DFT results

GGA-PBEsol run on ordered In0.75Al0.25P0.75As0.25 [P3m1, No. 156], -0.75% biaxial strain parallel to (0001) finished: directionally averaged hole effective mass (harmonic mean) = 0.158 m_0, strain energy = 1.265 meV per atom, average in-plane stress (tensile positive) = -1.088 GPa
HSE06 run on Ca2TeBr2 [P-3m1, No. 164] finished: calculated direct band gap = 4.08 eV, calculated band gap with SOC = 3.12 eV, calculated lowest direct bandgap including spin-orbit interaction = 3.80 eV
r2SCAN+rVV10 run on Pb(XeF2)3(AsF6)2 [C2/m, No. 12] finished: E_form = -1.79 eV/atom
r²SCAN run on Ca2Rh3CuSn4 [P-4m2, No. 115] finished: mean atoms-in-molecules (AIM) charge on Ca = 1.45 e, mean atoms-in-molecules (AIM) charge on Rh = -1.09 e, mean atoms-in-molecules (AIM) charge on Cu = -0.29 e, mean atoms-in-molecules (AIM) charge on Sn = 0.16 e